Calculated properties

Formula  Space group  Method  Result
rock-salt MnN  -  r²SCAN  volume of the conventional unit cell (8 atoms) 73.44 Å³
Na2CdS2  P-1  r²SCAN  cell volume V (5 atoms) 116.2 Å³; volume per atom 23.25 Å³
cubic TiAgCu4  F-43m, no. 216  r²SCAN  volume of the conventional unit cell (Z = 4) 315.8 Å³
trigonal Th2N2S  P-3m1, no. 164  r²SCAN  cell volume V 97.15 Å³; number of formula units Z 1; volume per atom 19.43 Å³
monoclinic ordered Cd0.125Hg0.875Te  C2/m, no. 12  PET-MAD-S 1.6 (machine-learned potential)  cell volume (32 atoms) 951.3 Å³
TiWSi4  F222  MACE-MPA-0 (machine-learned potential)  volume of the unit cell (24 atoms) 328.2 Å³
PtMo3Te8  Pmm2  rVV10  conventional cell volume (12 atoms) 322.6 Å³
orthorhombic SrRuN3  Cmcm, no. 63  MACE-MPA-0 (machine-learned potential)  volume of the unit cell (20 atoms) 305.2 Å³
rock-salt EuS  Fm-3m  r2SCAN0  unit cell volume 213.5 Å³; number of formula units Z 4
rhombohedral BaPdNiGa  R3m, no. 160  r²SCAN  volume of the unit cell (hexagonal axes) 268.3 Å³; number of formula units Z 3; volume per atom 22.36 Å³
tetragonal GeS2  I-42d, no. 122  HSE06  volume of the conventional unit cell (Z = 4) 296.1 Å³
rhombohedral Ba2AuAs  R3m, no. 160  PBEsol  conventional cell volume (hexagonal axes) 435.3 Å³; number of atoms in the cell 12; volume per atom 36.28 Å³
tetragonal LaRh2Ge2  I4/mmm, no. 139  PBEsol  cell volume V (10 atoms) 181.9 Å³
tetragonal Au2Cu2TiS4  I-42m, no. 121  PET-MAD-S 1.6 (machine-learned potential)  unit cell volume (18 atoms) 348.7 Å³
cubic Cr2Rh  Fd-3m, no. 227  PBEsol  volume of the conventional unit cell 287.0 Å³; number of formula units Z 8
monoclinic BiVO4  C2, no. 5  PBEsol  volume of the unit cell (12 atoms) 180.3 Å³
ZnAl2O4 spinel  Fd-3m, no. 227  PBEsol  unit-cell volume (Z = 8) 531.0 Å³
monoclinic In3Cu5O4  Cm, no. 8  rev-vdW-DF2  volume of the unit cell 387.1 Å³; number of atoms in the cell 24
hexagonal Ti4ZnInO2  P-6m2, no. 187  r²SCAN  volume of the conventional unit cell 108.6 Å³; number of atoms in the cell 8
orthorhombic ZrTi5BSb2  Amm2, no. 38  PBEsol  unit-cell volume 303.9 Å³; number of atoms in the cell 18
tetragonal KScNb2O6  P4/mmm, no. 123  MACE-MPA-0 (machine-learned potential)  volume of the unit cell (Z = 1) 130.1 Å³; volume per atom 13.01 Å³
orthorhombic Lu2TlF7  Cmmm, no. 65  PBEsol  unit-cell volume 325.0 Å³; number of atoms in the cell 20
triclinic Li9Al4  P-1, no. 2  PET-OMat-S (machine-learned potential)  cell volume (Z = 1) 214.4 Å³
monoclinic Y2Mn2Te5  Cm, no. 8  r2SCAN+rVV10  volume of the unit cell 3561 Å³; number of atoms in the cell 108
SrB2C2  P4/mbm  PBEsol  cell volume V 116.6 Å³; number of atoms in the cell 10
2H-NbTe2  -  r2SCAN+rVV10  conventional cell volume (Z = 2) 164.6 Å³; volume per atom 27.44 Å³
cubic ScNi  Pm-3m, no. 221  PBE  unit cell volume 31.82 Å³; number of formula units Z 1; volume per atom 15.91 Å³
rhombohedral Ta2Nb2WB5  R-3m, no. 166  PBEsol  unit cell volume (hexagonal axes) 350.3 Å³; number of atoms in the cell 30
orthorhombic CdHfO3  Pnma, no. 62  AM05  volume of the conventional unit cell 246.3 Å³; number of formula units Z 4
chalcopyrite CuInS2  -  CHGNet 0.3.0+D3(BJ) (machine-learned potential)  conventional cell volume 331.4 Å³; number of atoms in the cell 16; volume per atom 20.71 Å³
cubic TaMo2  Fd-3m, no. 227  LDA  unit cell volume 392.9 Å³; number of atoms in the cell 24
triclinic Ba7Bi2Te4  P1, no. 1  r2SCAN+rVV10  conventional cell volume 565.4 Å³; number of atoms in the cell 13